Calculated properties

a-Si23.9Al7.4B3.9O64.8; r2SCAN+rVV10 (remark: a learned potential made the glass); vibrational entropy at 300 K 1.68 k_B per atom; zero-point energy 105 meV/atom
Ti3TaIn2 [P-3m1, no. 164]; PBEsol+DMFT; electronic heat capacity coefficient γ 11.502 mJ/(mol K²)
W3Ta8Mo [Immm, no. 71]; PBEsol+DMFT; electronic heat capacity coefficient γ 26.17 mJ/(mol K²)
full-Heusler Ni2ZrIn; ab initio molecular dynamics (r2SCAN, at a learned potential's melting point); heat of fusion by ab initio dynamics 98.8 kJ/mol; change of volume on melting 8.1 %; volume of the crystal at the calculated melting point, by ab initio dynamics 16.32 Å³ per atom; density of the melt at the calculated melting point, by ab initio dynamics 7.61 g/cm³; density of states at the Fermi level of the melt at the calculated melting point, by ab initio dynamics 0.72 per eV and atom
ZrTiAs2Te2 [Imm2]; r2SCAN; energy above hull 24 meV/atom; cohesive energy 4.31 eV/atom; states at Fermi level 0.11 per eV per atom; unenhanced Sommerfeld coefficient 1.50 mJ/(mol K²); density 6.94 g/cm³; formation energy with spin-orbit coupling -0.867 eV/atom
pyrochlore Er2Hf2O7; r2SCAN, harmonic; ratio of the lowest phonon gap's upper edge to its lower (1 if there is no gap) by r2SCAN 1.08; zero-point energy by r2SCAN 59.5 meV per atom; vibrational entropy at 298 K by r2SCAN 267 J/(mol K)
Cs3ThNp2Se6 [C2/m, no. 12]; r2SCAN+rVV10; energy above hull 4 meV/atom; cohesive energy 4.69 eV/atom; states at Fermi level 0.33 per eV per atom; unenhanced Sommerfeld coefficient 9.2 mJ/(mol K²); density 6.51 g/cm³; formation energy with spin-orbit coupling -1.765 eV/atom
W2RuPt [Pmmm]; PBEsol+DMFT; electronic heat capacity coefficient γ 5.072 mJ/(mol K²)
Nb3W2Mo3 [Immm]; r2SCAN; energy above hull 0.0 meV/atom; cohesive energy 6.63 eV/atom; states at Fermi level 0.43 per eV per atom; unenhanced Sommerfeld coefficient 8.16 mJ/(mol K²); density 11.77 g/cm³; formation energy with spin-orbit coupling -0.112 eV/atom
TaNb6Ga [Pm-3]; r2SCAN; energy above hull 0.0 meV/atom; cohesive energy 6.32 eV/atom; states at Fermi level 0.74 per eV per atom; unenhanced Sommerfeld coefficient 14.00 mJ/(mol K²); density 9.43 g/cm³; formation energy with spin-orbit coupling -0.149 eV/atom
Y2Ir3Si4 [Cmce, no. 64]; r2SCAN; energy above hull 115 meV/atom; cohesive energy 6.36 eV/atom; states at Fermi level 0.39 per eV per atom; unenhanced Sommerfeld coefficient 8.37 mJ/(mol K²); density 9.84 g/cm³; formation energy with spin-orbit coupling -0.987 eV/atom
HfTiMnC [I4mm], double counting: fixed, bands: pbesol, kelvin: 600; PBEsol+DMFT at 600 K with a fixed double counting; magnetic ions' share of the states at the poorer edge of the gap by DMFT, taken as 0 if there is no gap or a wide band sets it 0.00 %; electronic heat capacity coefficient by DMFT 19.6 mJ/(mol K²)
TaMo10 [C2/m, no. 12]; r2SCAN; energy above hull 4 meV/atom; cohesive energy 5.89 eV/atom; states at Fermi level 0.47 per eV per atom; unenhanced Sommerfeld coefficient 12.3 mJ/(mol K²); density 10.88 g/cm³; formation energy with spin-orbit coupling -0.051 eV/atom
Li6FeO6 [R-3]; r2SCAN+U; energy above hull 64 meV/atom; states at Fermi level 0.29 per eV per atom; unenhanced Sommerfeld coefficient 9.0 mJ/(mol K²); density 2.82 g/cm³
TaNbVMo [Imm2, no. 44]; r2SCAN; energy above hull 77 meV/atom; cohesive energy 6.24 eV/atom; states at Fermi level 0.96 per eV per atom; unenhanced Sommerfeld coefficient 9.08 mJ/(mol K²); density 10.73 g/cm³; formation energy with spin-orbit coupling -0.076 eV/atom
TiAuIn2 [P4/mmm, no. 123], -1.2% uniaxial strain along [001]; PBEsol+DMFT; electronic heat capacity coefficient γ 6.116 mJ/(mol K²)
IrB [P-6m2, no. 187]; a learned potential, harmonic, at constant volume, without any electrons' part, on a structure that the potential relaxed and DFT didn't; harmonic heat capacity at 298 K by a learned potential 39.0 J/(mol K)
Ti2MoAl [P4/mmm, no. 123]; r2SCAN; energy above hull 0.0 meV/atom; cohesive energy 5.01 eV/atom; states at Fermi level 0.58 per eV per atom; unenhanced Sommerfeld coefficient 5.48 mJ/(mol K²); density 5.66 g/cm³
Ca2Pt4Al3Ge [P-4m2, no. 115]; r2SCAN; energy above hull 43 meV/atom; cohesive energy 5.18 eV/atom; states at Fermi level 0.51 per eV per atom; unenhanced Sommerfeld coefficient 12.1 mJ/(mol K²); density 9.03 g/cm³; formation energy with spin-orbit coupling -1.008 eV/atom
Hf2ZrCo3 [Cmmm, no. 65]; r2SCAN; energy above hull 2 meV/atom; cohesive energy 5.81 eV/atom; states at Fermi level 0.43 per eV per atom; unenhanced Sommerfeld coefficient 6.06 mJ/(mol K²); density 10.73 g/cm³; formation energy with spin-orbit coupling -0.385 eV/atom
Ti6PtAg [Pm-3]; PBEsol+DMFT; electronic heat capacity coefficient γ 26.064 mJ/(mol K²)
W9Si metallic glass; r2SCAN (remark: a learned potential made the glass; some cells are partly ordered); vibrational entropy at 300 K 4.39 k_B per atom; zero-point energy 28.9 meV/atom
Y11Fe4Ga9 [Cmmm]; r2SCAN; energy above hull 183 meV/atom; cohesive energy 4.14 eV/atom; states at Fermi level 0.45 per eV per atom; unenhanced Sommerfeld coefficient 25.4 mJ/(mol K²); density 5.92 g/cm³
trirutile NiTa2O6; harmonic phonons (r2SCAN+U, with PBEsol+U's Born charges); ratio of the lowest phonon gap's upper edge to its lower (1 if there is no gap) by r2SCAN+U 1; zero-point energy by r2SCAN+U 68.3 meV per atom; vibrational entropy at 298 K by r2SCAN+U 174.6 J/(mol K); harmonic heat capacity at 298 K by r2SCAN+U 169.2 J/(mol K)